Calculated properties

r2SCAN gives CaPd2GaGe in P4/nmm an optical dielectric constant (real part, 633 nm) of -11 and a dielectric loss factor ε″ at 633 nm wavelength of 9.2.
r2SCAN gives Zr₅Pb₃P in P6₃/mcm, hexagonal an optical dielectric constant (real part, 633 nm) of 5.5 and a dielectric loss factor ε″ at 633 nm wavelength of 22.
r2SCAN predicts that Zr2Rh3In in P-3m1 has an optical dielectric constant (real part, 633 nm) of 7.7 and a dielectric loss factor ε″ at 633 nm wavelength of 12.
r2SCAN predicts that BaRhCuSb₂ in P4/nmm, tetragonal has an optical dielectric constant (real part, 633 nm) of -0.73 and a dielectric loss factor ε″ at 633 nm wavelength of 7.8.
r2SCAN predicts that BaYPd₂Al₄ in Amm2, orthorhombic has an optical dielectric constant (real part, 633 nm) of 0.19 and a dielectric loss factor ε″ at 633 nm wavelength of 17.
r2SCAN gives LaIn2Pb in P4/mmm an optical dielectric constant (real part, 633 nm) of -18 and a dielectric loss factor ε″ at 633 nm wavelength of 21.
r2SCAN predicts that ordered Sc₂Ga₀.₅Al₀.₅N in P6̄m2, hexagonal has an optical dielectric constant (real part, 633 nm) of 3.9 and a dielectric loss factor ε″ at 633 nm wavelength of 12.
r2SCAN gives La₂NiIn₈ in P4/mmm, tetragonal an optical dielectric constant (real part, 633 nm) of -11 and a dielectric loss factor ε″ at 633 nm wavelength of 28.